DFT results

- ZnCdS2 in P4/mmm: DFT (LDA) calculated band gap 0.00 eV
- Rb3Pb2NpSe6 in C2/m, No. 12: r2SCAN+rVV10 states at the Fermi level per eV per atom of its element (Pb 6s) 0.25, states at the Fermi level per eV per atom of its element (Pb 6p) 0.020, states at the Fermi level per eV per atom of its element (Np 6d) 0.091, states at the Fermi level per eV per atom of its element (Np 5f) 0.61, states at the Fermi level per eV per atom of its element (Se 4p) 0.39
- CaIrAu in Imma: LAK density of states within about 0.2 eV of the Fermi level 0.714 states/eV per atom
- SrScPt2 in P4/mmm, No. 123: DFT-r2SCAN permittivity at 633 nm (ε1) -6.2, permittivity at 633 nm (ε2) 13
- P63/mmc Cr2AlC(0001) on Cmcm La3TaO7(110): r2SCAN+rVV10 shortest distance across 2.02 Å, interface dipole 1.78 eV
- ZrP2S7 in Fddd, No. 70: r2SCAN+rVV10 mean on site force constant (Zr) 189 N/m, mean on site force constant (P) 380 N/m, mean on site force constant (S) 165 N/m
- Fe2RhAl2 in I4/mmm, No. 139, (107) facet: DFT-r2SCAN surface energy 2.19 J/m2
- dimagnesium titanate in Pbam, No. 55: HSE06+BSE binding energy of the lowest direct exciton 0.678 eV, energy of the lowest bright exciton 3.673 eV, refractive index at 589 nm with excitons 2.171; vs measured: Mg2TiO4 (cubic, Fd-3m): refractive index 1.959 (at 589 nm)
- La7Ir5 in C2/m, No. 12: DFT-r2SCAN states at the Fermi level per eV per atom of its element (La 5d) 0.61, states at the Fermi level per eV per atom of its element (La 4f) 0.056, states at the Fermi level per eV per atom of its element (Ir 5d) 0.14
- Ni2SbTe3 in C2/m, No. 12: DFT-r2SCAN elastic constant (C46) -4.5 GPa
- HfSnO3 in R-3, No. 148: r2SCAN+rVV10 shifted to the HSE06 gap refractive index at long wavelengths 2.10, electronic permittivity 4.41, refractive index at 589 nm 2.18, birefringence at long wavelengths 0.132, birefringence at 589 nm 0.154, Abbe number 17
- ThHfO4 in P2/c, (11-1) surface, against: InP: DFT-r2SCAN surface semilocal ionisation energy 6.93 eV, surface semilocal electron affinity 1.92 eV
- CsLiSr2I6 in R3, No. 146: r2SCAN+rVV10 nearest neighbours (Li–I) 3.00 Å, nearest neighbours (Sr–I) 3.23 Å, nearest neighbours (Cs–I) 3.67 Å
- Ni2AgCu5 in C2/m, No. 12, -2% isotropic strain within the (010) plane: DFT-PBEsol lattice constant a 16.37 Å, lattice constant b 2.621 Å, lattice constant c 4.313 Å, density 9.774 g/cm³, mean distance to the nearest neighbour 2.455 Å, shortest distance from Cu to its first shell of neighbours 2.424 Å
- TaRh3Ga2 in P4/mmm, No. 123: DFT-r2SCAN states at the Fermi level per eV per atom of its element (Ta 5d) 0.75, states at the Fermi level per eV per atom of its element (Rh 4d) 0.27, states at the Fermi level per eV per atom of its element (Ga 4s) 0.010, states at the Fermi level per eV per atom of its element (Ga 4p) 0.078
- CdTe (111)B grown on hexagonal MoTe2 (0001): r2SCAN+rVV10 work of separation 0.348 J/m², shortest distance across 2.85 Å, interface dipole 0.464 eV